cubic lead titanium oxide was studied in PBEsol+U, where its volume of the conventional unit cell (Z = 1) equals 60.64 Å³.
Within LDA, Ta2Si3C3Sn2 in R3m, rhombohedral is found to have a volume of the conventional unit cell (hexagonal axes, 30 atoms) of 453.3 Å³.
Within r2SCAN, VMnIrRh in Pmmm, orthorhombic (remark: doubtful) is found to have a volume of the conventional unit cell (4 atoms) of 54.29 Å³.
pyrochlore Cd2Re2O7 was studied in r²SCAN+rVV10, where its volume of the conventional unit cell (88 atoms) equals 1060 Å³ and its volume per atom equals 12.05 Å³.